DFT results

LDA gives SrPdSb (space group P-6m2) (+3% uniaxial strain along [1-100]) a volume per atom of 25.6 Å³/atom. r2SCAN predicts that interfacial Be occupying an Ga-or-In site in the TiN(001)/In0.5Ga0.5As(001) contact (0.72×10¹⁴ per cm²) (remark: the reference site may not be converged; an idealized interface; this method failed its lab check on Si and Ge) has an energy to transfer the dopant from the In0.5Ga0.5As interior to the interface of -0.44 eV. PBEsol gives Ti2Sn2Te3SSe4 (space group P1) (+3.6% shear strain between [010] and [001]) a minimum optical phonon frequency ω_min at the Γ point (imaginary modes negative) of 23.97 cm^-1. r2SCAN+U predicts that BiCoOsO6 (space group P312) has an unsigned on-site spin magnetic moment (Os, w/ SOC) of 0.85 μ_B and a net spin magnetisation including spin-orbit coupling of 1.86 μB per formula unit.